Computed values

Q: What does r2SCAN+rVV10 give for an Al (111) (Fm-3m)/RbSmO2 (10-14) (R-3m) stack, fit 4?
A: The shortest nearest-neighbor distance across the interface is 1.80 angstrom and the interfacial dipole is 2.84 eV.

Q: What does HSE06 give for rhombohedral EuOF?
A: The magnetic moment per atom is 2.0 μ_B/atom.

Q: What does r2SCAN with spin–orbit coupling give for monoclinic BiSbTe3 [P2/m, no. 10] (remark: The undoped crystal's own electrons and holes change the coefficient by 10 μV/K or more up to 10¹⁹ per cm³ at 300 K, up to 10²⁰ at 600 K and up to 10²⁰ at 900 K, and the second set's often at heavier doping and lower temperature too. Those values hang on the gap, and on giving electrons and holes the same relaxation time. r2SCAN usually makes a gap too narrow. HSE06 gives these bands a gap of 0.12 eV)?
A: The carrier concentration n = p in the undoped material at 300 K is 1.5e+18 per cm³, the carrier concentration n = p in the undoped material at 600 K is 1.4e+19 per cm³ and the carrier concentration n = p in the undoped material at 900 K is 4e+19 per cm³.

Q: What does HSE06 with spin–orbit coupling give for conduction electrons in tetragonal BaMgGe [P4/nmm, no. 129]?
A: The maximum PF/τ at 300 K is 1.2 ×10¹⁰ W/(m K² s), the maximum PF/τ at 600 K is 5.5 ×10¹⁰ W/(m K² s) and the maximum PF/τ at 900 K is 12 ×10¹⁰ W/(m K² s).